Calculated properties

Task: estimate the DFT (r2SCAN) result for SrRuO3 [Cmmm].
Answer: ρλ product along the least favorable axis 156 ×10⁻¹⁶ Ω m²

Task: estimate the hybrid DFT (HSE06) result for Mg5HgSSe5 [R3].
Answer: volume 26.1 Å3/atom

Task: estimate the DFT (PBEsol) result for NbPtPd4 [Cmmm].
Answer: formation energy -0.42 eV/atom

Q: What does DFT (r2SCAN) give for CsB3O3F2(OH)2 [P21/c]?
A: The mean Bader charge on cesium atoms is 0.94 e, the mean Bader charge on hydrogen atoms is 0.64 e, the mean Bader charge on boron atoms is 2.44 e, the mean Bader charge on oxygen atoms is -1.56 e and the mean Bader charge on fluorine atoms is -0.87 e.

Task: estimate the r²SCAN+U result for GaVF4 [C2/c].
Answer: 2p-projected electron count per F site in the occupied bands 5.6 and band center ε_2p − E_VBM of occupied F states -5.02 eV

Q: What does hybrid DFT (HSE06) give for L21 Ni2CuSn ([110], [001] shear strain component = +4.5%)?
A: The electronic density of states near the Fermi level (within about 0.2 eV) is 0.367 states/eV per atom, the average electron speed at the Fermi level is 9.050 10⁵ m/s, the strain energy is 8.007 meV atom⁻¹ and the shear component of the stress tensor is 4.384 GPa.

Task: estimate the DFT (r2SCAN) result for Mg2Al4Si5O18 [P1].
Answer: E(VB) − E(VB−1) 0.17 eV

Q: What does r²SCAN+rVV10 give for Ba2SiSe2S2 [P21/m]?
A: The DOS effective mass md* of the conduction band is 1.0 m_0, the 300 K effective density of conduction-band states NC is 2.5e+19 per cm³, the energy separation to the next conduction band is 0.22 eV, the mh* is 0.63 m_0, the hole density-of-states effective mass is 3.0 m_0 and the hole effective density of states (Nv) at 300 K is 1.3e+20 per cm³.

Task: estimate the SevenNet-0 (machine-learned potential) result for TaW3 [P4/nmm].
Answer: min. optical phonon freq. at Γ (imag. as negative) 33.22 cm⁻¹

Q: What does r²SCAN+rVV10 give for KSeO2F [P21/m]?
A: The bulk modulus B is 24 GPa.

Task: estimate the r²SCAN+U+rVV10 result for K4MnCl6 [Im-3m].
Answer: maximum sphere-projected spin moment 4.50 μ_B

Q: What does DFT (r2SCAN) give for Ba4P [R-3m]?
A: The largest local moment is 0.09 μ_B, the magnetisation μ0M is 0.04 T and the magnitude of the spin polarisation of the Fermi-level density of states is 9 %.

Q: What does r²SCAN with HSE06 band edges give for an O self-interstitial in BaIn2O4 [P21/m]?
A: The (-1/-2) CTL above the VBM is 2.75 eV and the (-1/-2) CTL below the CBM is 0.95 eV.

Task: estimate the r²SCAN+D3(BJ)-ATM result for the (110) Y3Zn2Al3 surface [Cmcm] (8.1 Å thin film).
Answer: electronic density of states near the Fermi level (within about 0.2 eV) 0.720 states/eV per atom

Q: What does DFT (r2SCAN) give for Sc4SiSe3 [I4/mmm] (+1% uniaxial strain along [100])?
A: The calculated VBM–CBM gap is 0.00 eV.

Q: What does DFT (r2SCAN) give for Au4In [Imma]?
A: The volume is 18.6 Å3/atom.

Task: estimate the DFT (r2SCAN) result for CrNb3S6 [P6322].
Answer: density of states at the Fermi level 0.13 per eV per atom

Task: estimate the DFT-LDA result for InAl5AsSb5 [P3m1].
Answer: volume 28.2 Å3/atom

Task: estimate the r²SCAN with HSE06 band edges result for an O vacancy in MgCd2ZnO4 [Imma] (8i position, fractional coordinates 0.23, 0.25, 0.49) (remark: further charges may be stable).
Answer: (+2/+1) CTL above the VBM 1.73 eV, (+2/+1) CTL below the CBM 0.19 eV, (+1/0) CTL above the VBM 1.84 eV and (+1/0) CTL below the CBM 0.08 eV

Task: estimate the DFT (r2SCAN) result for Ca2AgIn5 [I4/mmm].
Answer: density of states at the Fermi level 0.46 per eV per atom

Task: estimate the CHGNet 0.3.0 (machine-learned potential) result for Pb3Si13 [R3m] (remark: doubtful: it relaxed to a cell whose proportions differ from the given one's by over 8%).
Answer: volume 23.8 Å3/atom

Task: estimate the r²SCAN shifted to the HSE06 gap result for Y6OsO12 [R-3].
Answer: calculated absorption edge offset above Eg 0.01 eV, absorption threshold for vertical transitions at α = 10 μm⁻¹ 1.62 eV, 589 nm absorption coefficient due to k-conserving transitions 0.012 per μm and ideal solar cell efficiency η (thickness L = 0.5 μm, direct absorption) 17.6 %

Q: What does hybrid DFT (HSE06) give for trigonal Li2ZrF6?
A: The formation energy is -3.58 eV/atom.

Q: What does hybrid DFT (HSE06) give for the vacancy–O complex (V_{Si}–O_{i}) in β-Si3N4 [P63/m] (remark: v_Si–O_i(-2) can rearrange into a lower defect; v_Si–O_i can rearrange into a lower defect; v_Si can rearrange into a lower defect)?
A: The association energy (energy released on pairing) for V_{Si} (q = -2) + O_{i} (q = 0) → (V_{Si}–O_{i}) (q = -2) is 1.58 eV.